First-principles data

Compound & Space group & Case & Method & Remark & Result \\
\hline
Sr$_3$SiO & #74 & - & DFT-HSE06 & - & hole mass (harmonic mean over directions) 0.142 m_e \\
HoRhSi & #62 & - & DFT-r2SCAN & metallic, and in good metals electrons carry most of the heat & bulk over shear modulus 2.02; longitudinal sound speed 4.96 km/s; transverse sound speed 2.71 km/s; mean sound speed 3.02 km/s; Debye temperature 346 K; minimum lattice thermal conductivity 0.85 W/(m K) \\
LaPd$_4$As$_2$ & #136 & - & DFT-r2SCAN & - & resistivity times mean free path along worst axis 22.3 ×10⁻¹⁶ Ω m² \\
zirconium digermanide & #63 & - & DFT-PBEsol & - & resistivity at 300 K of a square wire 8 nm wide 45.5 μΩ cm \\
Ni$_2$CoPdTe$_6$ & #146 & - & DFT-r2SCAN & - & field gradient Vzz (Co) 0.24 ×10²¹ V/m²; field gradient's asymmetry (Co) 0.00; quadrupole coupling size (Co) 2.43 MHz; highest NQR line (Co) 0.520 MHz; field gradient Vzz (Pd) 0.55 ×10²¹ V/m²; field gradient's asymmetry (Pd) 0.00 \\
MgAuIn & #189 & - & DFT-r2SCAN & - & interband ε2 (0.5 eV) 129; interband ε2 (0.75 eV) 81; interband ε2 (1 eV) 50; interband ε2 (1.25 eV) 42; interband ε2 (1.5 eV) 29; interband ε2 (2 eV) 16 \\
ordered In$_{0.25}$Ga$_{0.75}$Sb & #215 & neutral Ga vacancy (V$_{Ga}$), gallium-rich environment & r2SCAN+rVV10 & - & formation energy 2.02 eV \\
BaTe$_2$O$_6$ & #63 & free holes & HSE06+SOC & - & Seebeck coefficient at 300 K (doping 1e+18 per cm³) 662 μV/K; Seebeck coefficient at 300 K (doping 1e+19 per cm³) 464 μV/K; Seebeck coefficient at 300 K (doping 1e+20 per cm³) 267 μV/K; Seebeck coefficient at 300 K (doping 1e+21 per cm³) 98 μV/K \\
MgNiP2O7 & P-1 & - & r2SCAN+U & - & quadrupole coupling size (Ni) 32.3 MHz; highest NQR line (Ni) 16.3 MHz \\
BaCu(SeO$_4$)$_2$ & #2 & - & r2SCAN shifted to the HSE06 gap & - & refractive index at 589 nm (at 44° from c) 1.73; refractive index at 589 nm (at 48° from c) 1.78; refractive index at 589 nm (at 18° from a) 1.81 \\
C30H22Co2N4O10 & P-1 & - & r2SCAN+rVV10 & - & elastic constant (C44) 22.7 GPa; elastic constant (C55) 38.0 GPa; elastic constant (C66) 12.5 GPa; elastic constant (C14) -8.7 GPa; elastic constant (C15) 17.1 GPa; elastic constant (C16) -12.7 GPa \\
La2SiO5 & C2/c & O vacancy, site 4e at 0 0.25 0.25 & DFT-HSE06 & further charges may be stable & transition level above valence band (+2/+1) 3.63 eV; transition level below conduction band (+2/+1) 1.93 eV; transition level above valence band (+1/0) 3.71 eV; transition level below conduction band (+1/0) 1.85 eV \\
Li3MnF5 & P-1 & - & DFT-HSE06 & - & calculated band gap 5.76 eV \\
indium(III) selenide & #44 & free holes & r2SCAN+SOC & The undoped crystal's own electrons and holes change the coefficient by 10 μV/K or more up to 10¹⁸ per cm³ at 600 K and up to 10¹⁹ at 900 K, and the second set's often at heavier doping and lower temperature too. Those values, of which some even have their sign reversed, hang on the gap, and on giving electrons and holes the same relaxation time. r2SCAN usually makes a gap too narrow. HSE06 gives these bands a gap of 1.14 eV & highest power factor over relaxation time (300 K) 11 ×10¹⁰ W/(m K² s); highest power factor over relaxation time (600 K) 21 ×10¹⁰ W/(m K² s); highest power factor over relaxation time (900 K) 28 ×10¹⁰ W/(m K² s) \\
ZrCoNiIn & #216 & - & DFT-PBEsol & - & magnetic moment 0.20 μB/atom \\
Sc3RuRh2Al3 & P-62m & - & DFT-r2SCAN & - & bulk modulus 127 GPa \\